## ZrO(SO4) in I-4m2
r²SCAN results
formation energy: -2.4 eV per atom

## Ni3InSnSe2 in R-3m
r²SCAN results
mass density: 7.88 g/cm^3
formation energy with respect to competing phases: 64 meV per atom
energy of cohesion: 3.85 eV per atom
electronic density of states at the Fermi level N(EF): 0.49 per eV per atom

## cubic Ac2CrH6 in Fm-3m
r²SCAN results
formation energy: -0.4 eV per atom

## monoclinic Na2Ir(HF2)F4 in C2/m
r²SCAN results
maximum zone-center phonon frequency without the nonanalytic correction: 1372 cm⁻¹
strongest IR peak wavenumber: 1181 cm⁻¹
strength of the most intense infrared absorption line normalised to the summed strength of all lines: 72 %
maximum IR mode intensity: 5350 km/mol per formula unit
total IR intensity per unit volume: 61.06 km/mol per Å³

## orthorhombic RuCuAl2 in Cmme
GGA-PBEsol results
cell volume per atom: 13 A^3/atom

## rhombohedral NaTa(BO3)2 in R-3c
r²SCAN results
formation energy: -2.7 eV per atom

## hexagonal U2WC3 in P6_3/mmc
r²SCAN results
mass density: 14.80 g/cm^3
energy of cohesion: 7.19 eV per atom
electronic density of states at the Fermi level N(EF): 0.41 per eV per atom

## cubic TiCu2Zn in Fm-3m
r²SCAN results
ρph(300 K) along the best-conducting direction (r2SCAN): 16.55 μΩ cm
resistivity ratio of the least conductive to the most conductive direction at the r2SCAN level: 1
phonon-limited electrical resistivity at 77 K from the Ziman formula: 2.70 μΩ cm
temperature coefficient of resistivity (TCR) due to electron-phonon scattering at 300 K, calculated with r2SCAN: 0.36 % per K
Drude relaxation time at 300 K (r2SCAN): 16.2 fs
plasma energy ħω_p (r2SCAN): 4.27 eV

## CaY2Ni2Si4 in Cmcm
r²SCAN results
mass density: 4.42 g/cm^3
energy of cohesion: 5.02 eV per atom
electronic density of states at the Fermi level N(EF): 0.43 per eV per atom

## cubic Lu4Os7Ge6 in Im-3m
GGA-PBE results
formation energy: -0.4 eV per atom

## Li3Fe2O5 in C2/m
r²SCAN+U results
cell volume per atom: 9 A^3/atom

## rocksalt PbSe
GGA-PBEsol results
vL (polycrystal): 3.354 km/s
speed of sound (shear waves, polycrystal): 1.897 km/s
Debye temperature from elastic wave velocities: 205.9 K
experimental value: longitudinal speed of sound 3200 m/s (300 K, ultrasonic pulse-echo), transverse speed of sound 1760 m/s, or 1.76 km/s (NaCl type), Debye temperature 138 K (200 K, calorimetric)